Task: estimate the Meep, on r2SCAN result for Ge1 Li1 Pr1 (P4/nmm).
Answer: wire-grid polarizer extinction ratio at 365 nm 31.4 dB and transmission of the wire grid at 365 nm 65 %

Q: What does Meep, on r2SCAN give for Bi2 Hf6 Ru1 (P-62m)?
A: The wire-grid polarizer extinction ratio at 365 nm is 31.4 dB and the transmission of the wire grid at 365 nm is 65 %.

Q: What does Meep, on r2SCAN give for Ag1 Ge2 Sr1 (Pnma)?
A: The wire-grid polarizer extinction ratio at 365 nm is 31.3 dB and the transmission of the wire grid at 365 nm is 65 %.

Task: estimate the Meep, on r2SCAN result for Mn3 Si1 (I4/mmm).
Answer: wire-grid polarizer extinction ratio at 365 nm 36.1 dB and transmission of the wire grid at 365 nm 65 %

Q: What does Meep, on r2SCAN with the gap of HSE06 give for TaRuBi (F-43m)?
A: The wire-grid polarizer extinction ratio at 365 nm is 45.3 dB and the transmission of the wire grid at 365 nm is 61 %.